According to PBE, Rb2MnSe2 (Ibam) has a volume of the unit cell (20 atoms) of 682.5 Å³.

At the MACE-MPA-0 (machine-learned potential) level, InZrY2O (P4/mmm) shows a volume of the unit cell of 104.7 Å³ and a number of atoms in the cell of 5.

According to HSE06, Cd5HgO6 (C2/m) has a conventional cell volume (24 atoms) of 317.5 Å³ and a volume per atom of 13.23 Å³.

At the HSE06 level, orthorhombic SnTi3 shows a volume of the conventional unit cell of 281.6 Å³ and a number of formula units Z of 4.

At the r2SCAN level, Al6Ti2Nb (C222) shows a conventional cell volume (Z = 2) of 300.0 Å³.

According to r2SCAN, BeIr3Si2 (P-3m1) has a unit cell volume of 74.28 Å³ and a number of formula units Z of 1.

According to r2SCAN+rVV10, Zn3Co2Sb4 (P2_1) has a unit cell volume of 1339 Å³, a number of formula units Z of 8 and a volume per atom of 18.60 Å³.

At the r2SCAN level, AgCa2H6 (I4/mmm) shows a cell volume V of 186.8 Å³ and a number of formula units Z of 2.